Compound, Symmetry, System, Theory, Result
rhombohedral AgNi2O4, "R-3m, #166", -, r2SCAN+U, states at the Fermi level per eV per atom of its element (Ag 4d) 0.47; states at the Fermi level per eV per atom of its element (Ni 3d) 0.28; states at the Fermi level per eV per atom of its element (O 2p) 0.45
tetragonal YZrIrO6, "I4mm, #107", -, DFT (r2SCAN), volume 11.0 Å³/atom
tetragonal Ag2GaAlSe4, "I-4, #82", -, r2SCAN + spin-orbit coupling, r2SCAN gap with the coupling 1.30 eV
monoclinic PdPt2Ge4, "C2/m, #12", -, DFT (r2SCAN), volume 17.3 Å³/atom
hexagonal ScPd6Si4, "P-6m2, #187", -, DFT (r2SCAN), net moment 0.00 μB/atom
NaSr3TaO6, R-3c, holes, r2SCAN + spin-orbit coupling, Seebeck coefficient at 600 K (doping 1e+18 per cm³) 818 μV/K; Seebeck coefficient at 600 K (doping 1e+19 per cm³) 620 μV/K; Seebeck coefficient at 600 K (doping 1e+20 per cm³) 422 μV/K; Seebeck coefficient at 600 K (doping 1e+21 per cm³) 226 μV/K
cubic Cs2AgPBr6, "Fm-3m, #225", -, DFT (r2SCAN), hole mass (harmonic mean over directions) 0.349 m_e
monoclinic CoPd2F9, "C2, #5", -, r2SCAN+U, volume 12.5 Å³/atom
BaCuAl2, Cmcm, -, DFT (r2SCAN), superconducting gap 0.067 meV; London penetration depth 57 nm; coherence length 1300 nm; Sommerfeld coefficient with phonon enhancement 6.3 mJ/(K² mol of formula units); states of both spins at Fermi level 0.47 per eV per atom; plasma energy 4.2 eV
orthorhombic TaNbV2Ni12, "Fmm2, #42", -, DFT (r2SCAN), density of states within about 0.4 eV of the Fermi level 0.730 states/eV per atom; energy of mixing from TaVNi6 and NbVNi6 in the Pmm2 structure -0.017 meV/atom
monoclinic HfFeZn11, "C2/m, #12", -, DFT (r2SCAN), largest spin moment within a sphere 2.52 μB
orthorhombic Sr2ScAlS5, "Cmc2_1, #36", temperature: 600 K, DFT (r2SCAN), cubic forces at classical thermal displacements percent of harmonic 26; four phonon percent of heat carrying phonons scattering 17; tunnelling percent of conductivity 20